DFT results

[r²SCAN+rVV10] MoTa₃Se₂S₆ (Imm2): electric field gradient (EFG) Vzz at molybdenum nuclei = -7.46 ×10²¹ V/m², EFG asymmetry parameter η at the Mo site = 0.03, absolute value of eQV_zz/h at the molybdenum nucleus = 3.97 MHz, frequency of the uppermost Mo NQR line = 1.19 MHz, electric field gradient (EFG) Vzz at selenium nuclei = -11.3 ×10²¹ V/m², EFG asymmetry parameter η at the Se site = 0.67
[r2SCAN] Ag2InGa (R3m): abs. cross section per particle volume (small sphere in water, 400–700 nm) = 8.4 μm²/μm³, abs. cross section per particle volume (small sphere in water, 700–1350 nm) = 2.2 μm²/μm³
[PBEsol] HfCa₃Sr₃O₈ (C2/m), -1% uniaxial strain parallel to [001]: calculated Eg = 3.77 eV
[PBEsol] pyrite-type SiN₂: Hill shear modulus = 349.9 GPa, Young's modulus (Voigt–Reuss–Hill average) = 781.1 GPa, C11 = 752.2 GPa, C12 = 132.9 GPa, C44 = 379.6 GPa
[r²SCAN+SOC] FeMnTa₆ (I4/mmm): orbital moment per Fe atom (M ∥ c) = 0.050 μ_B, local orbital moment on Mn for spin quantisation along the a axis = 0.002 μ_B, local orbital moment on Fe for spin quantisation along the a axis = 0.058 μ_B
[r2SCAN] Cr₂PdAg₂S₆ (C2/m), T/K = 600: frequency ω at which the normalized cumulative κL reaches 50% = 92 cm^-1, frequency ω at which the normalized cumulative κL reaches 90% = 170 cm^-1
[r²SCAN+U] Ni₂Ag₅F₁₂ (C2/m): electric field gradient (EFG) Vzz at nickel nuclei = 0.91 ×10²¹ V/m², EFG asymmetry parameter η at the Ni site = 0.57, absolute value of eQV_zz/h at the nickel nucleus = 3.55 MHz, frequency of the uppermost Ni NQR line = 1.87 MHz
[HSE06] CdHg2Se3 (Cc): calculated lowest direct bandgap = 0.371 eV
[r2SCAN] In₂Ni₈As (P4/mmm): magnetic moment = 0.05 μ_B/atom
[r²SCAN+rVV10] CoGeMoSe₆ (P1): V/N = 22.5 A^3/atom
[r2SCAN] U₂AsN₂ (P3̄m1): Bader volume averaged over U sites = 17.9 Å³, Bader volume averaged over As sites = 25.7 Å³, Bader volume averaged over N sites = 12.7 Å³
[r2SCAN] HgCd₇S₇Se (R3m), +2% uniaxial strain parallel to [0001]: avg. transverse strain εT = -0.629 %
[r2SCAN] Ti3Rh4Cu (P4/mmm): Ti 3d contribution to N(EF) in states per eV per Ti atom = 0.86, Rh 4d contribution to N(EF) in states per eV per Rh atom = 0.51, Cu 3d contribution to N(EF) in states per eV per Cu atom = 0.067
[r2SCAN] NbV3W4 (P4/mmm): N(EF) with SOC = 0.77 per eV per atom, SOC-corrected cohesive energy = 6.36 eV atom⁻¹
[r2SCAN] Mg₂CaN₂ (P3̄m1): root-mean-square displacement of calcium along the c axis at 298 K = 0.081 Å, u_rms,⊥c(Ca, 298 K) = 0.079 Å, root-mean-square displacement of magnesium along the c axis at 298 K = 0.073 Å, u_rms,⊥c(Mg, 298 K) = 0.072 Å, root-mean-square displacement of nitrogen along the c axis at 298 K = 0.078 Å, u_rms,⊥c(N, 298 K) = 0.070 Å
[r2SCAN] Y4Au3Ga (Pmm2): plasma energy = 2.94 eV, root mean square (RMS) electron velocity on the Fermi surface = 3.38 ×10⁵ m/s, figure of merit ρ0λ = 21.3 ×10⁻¹⁶ Ω m², smallest principal plasma frequency = 1.63 eV, ωp,max = 4.14 eV, figure of merit ρλ along the optimal transport axis = 11.1 ×10⁻¹⁶ Ω m²
[r2SCAN] PtCo₆Y₁₂ (Im3̄): local magnetic moment on Y = 0.14 μ_B, local magnetic moment on Co = -0.92 μ_B, local magnetic moment on Pt = 0.05 μ_B
[r2SCAN] Ir₂RhCaB₂ (Cmmm): average interband ε₂ between 800 and 2500 nm = 21
[PBEsol] ZrPtRuZn (F-43m): C44 = 94.39 GPa, Poisson's ratio νH in the Hill approximation = 0.346, longitudinal acoustic velocity (polycrystalline average) = 4.918 km s⁻¹, transverse sound velocity vt of the polycrystalline aggregate = 2.384 km s⁻¹, Debye temperature derived from elastic moduli = 320.2 K
[SOGGA] Ta₂Hf₃SbN₆ (P3m1): density of states N(E) averaged over approximately EF ± 0.4 eV = 0.193 states/eV per atom
[r²SCAN+rVV10] C₁₄H₁₂CdN₆O₆ (P2₁/c): conduction-band effective mass along b = 1.7 m_0, effective electron mass at 5° to the [101] direction = 10 m_0, effective electron mass at 7° to the [101̄] direction = 33 m_0
[r2SCAN] Hf2Ni2Pd2InAl (P-4m2): ε2 at 0.5 eV excluding the intraband (Drude) term = 52, ε2 at 0.75 eV excluding the intraband (Drude) term = 40, ε2 at 1 eV excluding the intraband (Drude) term = 40, ε2 at 1.25 eV excluding the intraband (Drude) term = 21, ε2 at 1.5 eV excluding the intraband (Drude) term = 13, ε2 at 2 eV excluding the intraband (Drude) term = 11
[r²SCAN+rVV10] Al₃YCl₁₂ (P3₁12), (101̄0) slab, terminated by 2 Cl over 2 Al, 4 Cl, 2 Cl, Y (out of YCl₂) and 4 Cl, from the bulk band edges: VBM depth below vacuum = 8.88 eV
[r²SCAN+rVV10] Cs₅S₃ (I4/m): valence-band separation Ev1 − Ev2 = 0.00 eV
[r²SCAN+rVV10] Fddd TiSi2(010) on P6/mmm SrAg5(0001): work per unit area to separate the interface into two free surfaces = 2.00 J m⁻², shortest interatomic distance across the interface = 2.47 Å, contact potential = 0.45 eV
[r2SCAN] V3Mn2Ga2 (R-3m): G-modulus = 83.1 GPa, modulus of elasticity in tension = 201 GPa, ν = 0.21, crystal density = 7.04 g cm⁻³, bulk modulus under hydrostatic loading = 117 GPa, universal elastic anisotropy index = 1.1
[r2SCAN] Ga₂Mg (P6/mmm): stiffness coefficient c11 = 79.7 GPa, stiffness coefficient c12 = 61.4 GPa, stiffness coefficient c13 = 44.7 GPa, stiffness coefficient c33 = 76.1 GPa, stiffness coefficient c44 = 16.9 GPa
[DD-RSH-CAM with spin-orbit coupling] BaTe₂O₇ (Imma): calculated Eg = 4.29 eV
[r2SCAN] CaCo3 (R-3m): average QTAIM charge of Ca = 1.27 e, average QTAIM charge of Co = -0.42 e
[r²SCAN+U+rVV10] MnHgF₂ (R3̄m): real permittivity ε′ at 633 nm = 2.3, absorptive part ε2 of the complex permittivity for 633 nm light = 11
[r2SCAN] AlMn₂ (I4/mmm): L* = 76, a* coordinate in CIELAB color space = -1, b* coordinate in CIELAB colour space = 4, metric chroma C*ab = 4
[r2SCAN] Ruddlesden-Popper Sr2TiO4 (I4/mmm): αe = 2.61, polaron binding energy for electrons = 204 meV, Fröhlich polaron coupling constant for holes = 3.71, h⁺ polaron binding energy = 299 meV, m_pol (holes) = 4.9 m_0, ⟨ħω_LO⟩ = 76 meV